VASP (PBE+U) run on calcium in a 400 nm film of Ga20In16N36 with a doping density of 3×10^16 cm^-3 finished: transition level referenced to the VBM = 0.4694 eV, Voc = 1.43 V, log10 of the dark current density = -24.6 A/cm²